Simulation summary

double perovskite LiLa2OsO6, Mössbauer signal from 189Os nuclei
functional: r²SCAN
Os isomer shift relative to a ¹⁸⁹Ir source: -0.22 mm/s

Ca2ScOsO6 [P21/c], 189Os Mössbauer spectrum
functional: r²SCAN
Os isomer shift relative to a ¹⁸⁹Ir source: -0.13 mm/s

cubic NaOsF6 [Fm-3m], Mössbauer signal from 189Os nuclei
functional: r²SCAN
Os isomer shift relative to a ¹⁸⁹Ir source: 0.24 mm/s

Y3Os4Ge13 [Pm-3n], 189Os Mössbauer spectrum
functional: r²SCAN
Os isomer shift relative to a ¹⁸⁹Ir source: 0.34 mm/s

monoclinic La3OsCl3 [P2_1/m], Mössbauer signal from 189Os nuclei
functional: r²SCAN+rVV10
Os isomer shift relative to a ¹⁸⁹Ir source: -3.32 mm/s

orthorhombic PrOs2B2 [Fddd], Mössbauer signal from 189Os nuclei
functional: r²SCAN
Os isomer shift relative to a ¹⁸⁹Ir source: -0.82 mm/s

monoclinic Sr2LaOsO6 [P2_1/c], Mössbauer signal from 189Os nuclei
functional: r²SCAN
Os isomer shift relative to a ¹⁸⁹Ir source: -0.09 mm/s

triclinic Fe2OsCl8 [P1], Mössbauer signal from 189Os nuclei
functional: r²SCAN+rVV10
Os isomer shift relative to a ¹⁸⁹Ir source: 1.39 mm/s

Ag2PbOsCl8 [P2/m], 189Os Mössbauer spectrum
functional: r²SCAN+rVV10
Os isomer shift relative to a ¹⁸⁹Ir source: 1.14 mm/s

hexagonal TcOs [P-6m2], Mössbauer signal from 189Os nuclei
functional: r²SCAN
Os isomer shift relative to a ¹⁸⁹Ir source: -0.93 mm/s